- IrPdSi2 [Pmc21]: MACE-MPA-0 (machine-learned potential) volume of the conventional unit cell (8 atoms) 117.6 Å³
- Pt14Te13 [R3, no. 146]: r2SCAN+rVV10 volume of the conventional unit cell (hexagonal axes, 81 atoms) 1902 Å³, volume per atom 23.48 Å³
- yttrium scandate (YScO3) [Imma, no. 74]: PBEsol volume of the conventional unit cell 246.2 Å³, number of formula units Z 4
- Sc2Co3Ru [R-3m, no. 166]: r2SCAN volume of the conventional unit cell (hexagonal axes) 261.0 Å³, number of atoms in the cell 18
- V5Cr4Ru [P4/mmm]: r2SCAN volume of the conventional unit cell 128.0 Å³, number of formula units Z 1
- La4PtO8 [Cmmm]: PBEsol volume of the conventional unit cell 366.5 Å³, number of formula units Z 2
- Mg6AuGa [I4/mmm, no. 139]: PBEsol volume of the conventional unit cell (16 atoms) 318.2 Å³, volume per atom 19.89 Å³
- SnSiO4 [P2, no. 3]: rigid-ion Morse (force field) volume of the conventional unit cell 303.4 Å³, number of formula units Z 3